{"formula": "RuRhCoAl", "sg": "P3m1, No. 156", "xc": "DFT-r2SCAN", "unit-cell volume [Å³]": 52.80, "number of formula units Z": 1}
{"formula": "C4Nb5Mo3", "sg": "Cm, No. 8", "xc": "DFT-PBEsol", "unit-cell volume [Å³]": 316.8, "number of atoms in the cell": 24}
{"formula": "zinc-blende CdS", "sg": "F-43m", "xc": "DFT-PBEsol", "unit-cell volume (Z = 4) [Å³]": 197.6}
{"formula": "KBaMg3As3", "sg": "P3m1, No. 156", "xc": "r2SCAN+rVV10", "unit-cell volume (Z = 1) [Å³]": 224.6}
{"formula": "Hf8V3CrIr4", "sg": "Pm-3m", "xc": "DFT-r2SCAN", "unit-cell volume (Z = 1) [Å³]": 276.9}
{"formula": "Nb2Sn3SSe9", "sg": "P3m1", "xc": "r2SCAN+rVV10", "unit-cell volume (15 atoms) [Å³]": 364.5, "volume per atom [Å³]": 24.30}
{"formula": "Y3ZrAg2", "sg": "P4/mmm, No. 123", "xc": "DFT-r2SCAN", "unit-cell volume (6 atoms) [Å³]": 151.3}
{"formula": "indium monoxide", "sg": "I4/mmm, No. 139", "xc": "DFT-r2SCAN", "unit-cell volume (8 atoms) [Å³]": 146.4, "volume per atom [Å³]": 18.30}
{"formula": "K2ZnSe2", "sg": "Ibam, No. 72", "xc": "DFT (LDA)", "unit-cell volume [Å³]": 545.6, "number of formula units Z": 4}
{"formula": "ordered InSb0.5As0.5", "sg": "P-4m2, No. 115", "xc": "DFT-r2SCAN", "unit-cell volume [Å³]": 254.2, "number of atoms in the cell": 8}
{"formula": "V6CrGe", "sg": "P3, No. 143", "xc": "DFT-PBEsol", "unit-cell volume (24 atoms) [Å³]": 309.4}
{"formula": "RbBe2F5", "sg": "P321", "xc": "DFT-r2SCAN", "unit-cell volume [Å³]": 115.0, "number of atoms in the cell": 8}
{"formula": "Ta3NbNi8Cu4", "sg": "Fmm2", "xc": "DFT-r2SCAN", "unit-cell volume [Å³]": 791.2, "number of atoms in the cell": 64}
{"formula": "Tm3NiGe4", "sg": "R3, No. 146", "xc": "DFT-PBE", "unit-cell volume (hexagonal axes, 24 atoms) [Å³]": 494.9, "volume per atom [Å³]": 20.62}
{"formula": "chromium phosphide", "sg": "Pnma, No. 62", "xc": "DFT-r2SCAN", "unit-cell volume [Å³]": 111.4, "number of atoms in the cell": 8}
{"formula": "Ge3As2Te6", "sg": "P63mc, No. 186", "xc": "rev-vdW-DF2", "unit-cell volume (Z = 2) [Å³]": 610.9}
{"formula": "Ac2O2Se", "sg": "P-3m1, No. 164", "xc": "r2SCAN+rVV10", "unit-cell volume [Å³]": 114.4, "number of atoms in the cell": 5}
{"formula": "Fe2(AsO4)Cl", "sg": "I41/a, No. 88", "xc": "r2SCAN+U", "unit-cell volume (Z = 4) [Å³]": 460.8}
{"formula": "PbSn", "sg": "Pm-3m", "xc": "PET-OMAD-S (machine-learned potential)", "unit-cell volume [Å³]": 55.92, "number of atoms in the cell": 2}
{"formula": "SiGe", "sg": "Pm", "xc": "DFT-PBE", "unit-cell volume (8 atoms) [Å³]": 176.7}
{"formula": "Cd3Zn3S5Se", "sg": "P3m1, No. 156", "xc": "DFT-PBEsol", "unit-cell volume [Å³]": 268.8, "number of atoms in the cell": 12}
{"formula": "B2 cobalt aluminide", "sg": "Pm-3m, No. 221", "xc": "r2SCAN+D3", "unit-cell volume [Å³]": 22.38, "number of formula units Z": 1}
{"formula": "strontium titanate", "sg": "R-3c, No. 167", "xc": "r2SCAN+rVV10", "unit-cell volume (hexagonal axes) [Å³]": 354.9, "number of formula units Z": 6, "volume per atom [Å³]": 11.83}
{"formula": "Nb8Os", "sg": "I4/mmm, No. 139", "xc": "GFN1-xTB (tight binding)", "unit-cell volume (Z = 2) [Å³]": 328.4}